DFT results

r²SCAN+SOC predicts that rhombohedral C$_{3}$Ta$_{5}$Ti (R3) has a cell volume (hexagonal axes, 27 atoms) of 368.6 Å³ and a volume per atom of 13.65 Å³.
r²SCAN gives tetragonal MgPt$_{6}$Y (P4/mmm) a cell volume of 129.4 Å³, a number of atoms in the cell of 8 and a volume per atom of 16.18 Å³.
PBE predicts that RhSi (P21/c) has a cell volume of 107.5 Å³ and a number of atoms in the cell of 8.
r²SCANh predicts that Li2CaAs2 (I4/mmm) has a cell volume of 190.6 Å³, a number of atoms in the cell of 10 and a volume per atom of 19.06 Å³.
rVV10 gives triclinic C$_{10}$H$_{22}$ (P$\bar{1}$) a cell volume (32 atoms) of 232.3 Å³.
HSE06 gives trigonal AlCaCl$_{6}$In (P312) a cell volume (Z = 1) of 270.5 Å³.
PBE gives rhombohedral AlW$_{4}$ (R$\bar{3}$m) a cell volume (hexagonal axes, Z = 3) of 238.2 Å³ and a volume per atom of 15.88 Å³.
LDA predicts that orthorhombic FTeY (Cmcm) has a cell volume (Z = 4) of 277.8 Å³.
r²SCAN+rVV10 predicts that Sr3HfBi5 (P63/mcm) has a cell volume (18 atoms) of 569.0 Å³.
PBE+D3(BJ) predicts that trigonal O$_{2}$SnZn (P3m1) has a cell volume (Z = 1) of 61.40 Å³.
PBEsol gives monoclinic CdSn$_{2}$Te$_{4}$Zn (C2/m) a cell volume of 442.7 Å³ and a number of formula units Z of 2.
r²SCAN+rVV10 gives CrBi3As (C2/c) a cell volume of 4592 Å³ and a number of atoms in the cell of 160.
r²SCAN predicts that Ni12IrGe3 (P4/mmm) has a cell volume of 179.2 Å³ and a number of atoms in the cell of 16.
PET-OMAD-S (machine-learned potential) predicts that orthorhombic AsGa$_{2}$InSb$_{2}$ (Imm2) has a cell volume (Z = 2) of 341.0 Å³.
PBE predicts that orthorhombic La$_{3}$MnNi$_{2}$Si$_{7}$ (Amm2) has a cell volume of 467.5 Å³ and a number of atoms in the cell of 26.
r²SCAN gives rhombohedral In$_{2}$O$_{2}$Sc (R$\bar{3}$m) a cell volume (hexagonal axes, Z = 3) of 249.4 Å³.
r²SCAN predicts that Hg3PtAu2Ir2Te6 (Cmcm) has a cell volume (56 atoms) of 1420 Å³.
rev-vdW-DF2 gives rhombohedral AuCl$_{6}$LiRe (R3) a cell volume (hexagonal axes, Z = 3) of 605.9 Å³.
r²SCAN predicts that monoclinic C$_{5}$Ge$_{5}$SiSn (Pm) has a cell volume (Z = 1) of 168.7 Å³.
r²SCAN predicts that BaW2O4(AsO4)2 (P21/c) has a cell volume (Z = 2) of 497.1 Å³ and a volume per atom of 14.62 Å³.
PBEsol gives rock-salt FLi a cell volume of 64.09 Å³ and a number of formula units Z of 4.
r²SCAN gives rhombohedral AgO$_{3}$V (R3c) a cell volume (hexagonal axes, 30 atoms) of 335.4 Å³.
r²SCAN+rVV10 gives Hg2CdTe3 (Cc) a cell volume of 832.6 Å³, a number of atoms in the cell of 24 and a volume per atom of 34.69 Å³.
optB86b-vdW predicts that HgGa2Te2Cl4 (P2/m) has a cell volume (Z = 1) of 268.7 Å³ and a volume per atom of 29.86 Å³.
r²SCAN predicts that monoclinic Ca$_{2}$O$_{2}$SbSe$_{2}$ (C2/m) has a cell volume (14 atoms) of 281.1 Å³ and a volume per atom of 20.08 Å³.
PET-OMAD-S (machine-learned potential) predicts that tetragonal CaCu$_{2}$O$_{4}$Sr (I4/mmm) has a cell volume of 196.0 Å³, a number of atoms in the cell of 16 and a volume per atom of 12.25 Å³.
PBEsol predicts that rhombohedral SeTeZn$_{2}$ (R3m) has a cell volume (hexagonal axes) of 1203 Å³, a number of formula units Z of 12 and a volume per atom of 25.07 Å³.
HSE06 gives cubic Cu$_{3}$FeSe$_{4}$ (P$\bar{4}$3m) a cell volume (Z = 1) of 176.1 Å³.
r²SCAN-L predicts that tetragonal As$_{2}$PbPd$_{7}$ (I4/mmm) has a cell volume (20 atoms) of 344.3 Å³ and a volume per atom of 17.22 Å³.
r²SCAN+rVV10 predicts that triclinic F$_{8}$NiPb (P$\bar{1}$) has a cell volume of 120.2 Å³ and a number of atoms in the cell of 10.
MACE-MPA-0 (machine-learned potential) predicts that hexagonal Al$_{3}$FeTi$_{2}$ (P6$_{3}$/mmc) has a cell volume (Z = 2) of 179.9 Å³.
LDA gives Mn6ZnSnN2 (P4/mmm) a cell volume (10 atoms) of 104.3 Å³.